RaPb$_{3}$O$_{4}$ (P$\bar{6}$2c); hybrid DFT (HSE06); volume of the unit cell (16 atoms) 353.4 Å³; volume per atom 22.09 Å³
Ba2H3F (Pmc21); DFT (r2SCAN); volume of the unit cell 214.9 Å³; number of formula units Z 2
Cs2Tl2TeSe2 (C2/m); r²SCAN+rVV10; volume of the unit cell (14 atoms) 575.1 Å³; volume per atom 41.08 Å³
alpha-quartz silicon dioxide; DFT (PBEsol); volume of the unit cell 116.1 Å³; number of formula units Z 3